Computed values

formula; space group; functional; undoped Seebeck coefficient at 900 K [μV/K]
InI; Cmcm; r2SCAN + spin-orbit coupling; -37